Task: estimate the r2SCAN+rVV10 and r2SCAN result for ZnAl2Te4 (space group I-4).
Answer: C11 55.8 GPa, C12 26.2 GPa, C13 28.8 GPa, C33 57.0 GPa, C44 31.2 GPa and C66 30.3 GPa

Q: What does r2SCAN give for Ca2InGa2 (space group #65)?
A: The C11 is 104 GPa, the C12 is 29.4 GPa, the C13 is 33.5 GPa, the C22 is 66.9 GPa, the C23 is 31.7 GPa and the C33 is 40.9 GPa.